DFT results

When EuGa2As2O7 in R32 is calculated with r2SCAN, the calculated band gap Eg is 0.65 eV. We ran TM on CdRh₆Ir in #123 and found that its calculated band gap Eg is 0.00 eV. We ran r2SCAN on W₄Zr₉B in #194 and found that its calculated band gap Eg is 0.00 eV. We ran r2SCAN on Sn₄PdNiOs₂Ta₄ in #82 (-1.5% biaxial strain in the (001) plane) and found that its calculated band gap Eg is 0.65 eV. We ran GW (G0W0 from r2SCAN) on strontium pyroantimonate (Sr₂Sb₂O₇) in #74 (start: r²SCAN) and found that its calculated band gap Eg is 4.05 eV. Experiment gives it a band gap of 3.86 eV. We ran HSE06 on YHoK₂Te₄ in #10 (remark: 4f levels left out) and found that its calculated band gap Eg is 1.94 eV. We ran HSE12 on CuAuK₄AsP in #8 (at 1 GPa) and found that its calculated band gap Eg is 1.94 eV. When UAuI₆ in #12 is calculated with r2SCAN+rVV10, the calculated band gap Eg is 0.06 eV. We ran HSE06 on nitrosyl chloride (NOCl) in #14 and found that its calculated band gap Eg is 2.75 eV. When VZrO₄ in #88 is calculated with HSE06, the calculated band gap Eg is 2.17 eV. When a two-dimensional crystal of Ge₂Bi₂S₅ in #164 (1 layer) is calculated with TPSS, the calculated band gap Eg is 0.74 eV. When NiTiSi in #129 (on the lattice of ZrNiSi) is calculated with LDA, the calculated band gap Eg is 0.00 eV. When Cs2AgO(NO3) in Pca21 is calculated with HSE06, the calculated band gap Eg is 2.35 eV. When InNaK₂Cl₆ in #14 is calculated with HSE06, the calculated band gap Eg is 5.10 eV. When Al2SnTe in I-42d is calculated with HSE06, the calculated band gap Eg is 1.64 eV. We ran B3LYP+SOC on MgCd2HgS4 in I-42m (-0.5% biaxial strain in the (001) plane) and found that its calculated band gap Eg is 2.45 eV. We ran r2SCAN on Pt₆PdB₃ in #1 and found that its calculated band gap Eg is 0.00 eV. When Cs2AuBi in Cmcm (+1.5% biaxial strain in the (100) plane) is calculated with GLLB-SC, the calculated band gap Eg is 1.98 eV. When ZnTl₂Br₃Cl in #11 is calculated with HSE06, the calculated band gap Eg is 4.16 eV. We ran r2SCAN on AlPd₅Sb in #123 and found that its calculated band gap Eg is 0.00 eV. When TiGeO₄ in #4 (4 + 4 superlattice) is calculated with r2SCAN, the calculated band gap Eg is 4.33 eV. When Pt5S2Se4Te4 in P3m1 is calculated with HSE06+D3(BJ), the calculated band gap Eg is 0.00 eV. When chlorotrifluoromethane (CClF₃) in #36 is calculated with r2SCAN+D3(BJ), the calculated band gap Eg is 7.32 eV. We ran r2SCAN on Cu6VWSe8 in F-43m and found that its calculated band gap Eg is 0.13 eV. When Ti₃MnLi₄S₈ in #166 is calculated with HSE06, the calculated band gap Eg is 0.80 eV. When Ir₂Rh₄W in #12 is calculated with HSE06, the calculated band gap Eg is 0.00 eV. We ran r2SCAN on TiNaCs₂OF₅ in #107 and found that its calculated band gap Eg is 4.45 eV. When PdCu₃K₂F₁₂ in #5 is calculated with r2SCAN+U, the calculated band gap Eg is 2.43 eV. We ran PBEsol on a (100)-oriented surface of Au₂YMg₂ in #139 (8.1 Å film) and found that its calculated band gap Eg is 0.00 eV. When TaKB₂O₆ in #33 is calculated with r2SCAN, the calculated band gap Eg is 4.46 eV. We ran HSE06 on LaSe₂O₆ in #14 and found that its calculated band gap Eg is 1.53 eV. We ran HSE06 on Ag6HgAl6O13 in P-1 and found that its calculated band gap Eg is 2.29 eV.